r²SCAN+U gives U2(PO4)3 (Cc) a 2p-projected electron count per O site in the occupied bands of 4.8 and a centroid of the occupied O 2p PDOS (E_VBM = 0) of -4.69 eV.
r2SCAN meta-GGA predicts that Mn2FeZnN (P4/mmm) has a 2p-projected electron count per N site in the occupied bands of 4.4 and a nitrogen 2p band centre (filled states only, Fermi level at zero) of -6.77 eV.
r2SCAN meta-GGA gives CaGaGe (Pnma, No. 62) a 4s-projected electron count per Ga site in the occupied bands of 1.3, a gallium 4s band centre (filled states only, Fermi level at zero) of -6.32 eV, a 4p-projected electron count per Ga site in the occupied bands of 2.2, a gallium 4p band centre (filled states only, Fermi level at zero) of -3.85 eV, a 4s-projected electron count per Ge site in the occupied bands of 1.5 and a germanium 4s band centre (filled states only, Fermi level at zero) of -8.63 eV.
r2SCAN meta-GGA predicts that Ti5Ta5Ge6 (Amm2) has a 4p-projected electron count per Ge site in the occupied bands of 3.1 and a germanium 4p band centre (filled states only, Fermi level at zero) of -3.61 eV.
r2SCAN meta-GGA gives Au3In2Sn (Immm) a 5s-projected electron count per Sn site in the occupied bands of 1.7, a tin 5s band centre (filled states only, Fermi level at zero) of -6.99 eV, a 5p-projected electron count per Sn site in the occupied bands of 2.5 and a tin 5p band centre (filled states only, Fermi level at zero) of -3.49 eV.
r2SCAN meta-GGA predicts that Hf6RuTe2 (P-62m, No. 189) has a 5d-projected electron count per Hf site in the occupied bands of 3.2, a hafnium 5d band centre (filled states only, Fermi level at zero) of -2.27 eV, a 4d-projected electron count per Ru site in the occupied bands of 7.3, a ruthenium 4d band centre (filled states only, Fermi level at zero) of -2.86 eV, a 5s-projected electron count per Te site in the occupied bands of 1.6 and a tellurium 5s band centre (filled states only, Fermi level at zero) of -13.55 eV.
r2SCAN meta-GGA predicts that RhPd2In6 (P-3m1, No. 164) has a 4d-projected electron count per Rh site in the occupied bands of 8.5, a rhodium 4d band centre (filled states only, Fermi level at zero) of -2.21 eV, a 4d-projected electron count per Pd site in the occupied bands of 9.3, a palladium 4d band centre (filled states only, Fermi level at zero) of -3.41 eV, a 5s-projected electron count per In site in the occupied bands of 1.1 and an indium 5s band centre (filled states only, Fermi level at zero) of -5.78 eV.
r2SCAN meta-GGA predicts that BaIrZn2In (P4/mmm, No. 123) has a 5p-projected electron count per Ba site in the occupied bands of 6.0, a barium 5p band centre (filled states only, Fermi level at zero) of -14.43 eV, a 5d-projected electron count per Ir site in the occupied bands of 8.4, an iridium 5d band centre (filled states only, Fermi level at zero) of -2.79 eV, a 3d-projected electron count per Zn site in the occupied bands of 10 and a zinc 3d band centre (filled states only, Fermi level at zero) of -7.10 eV.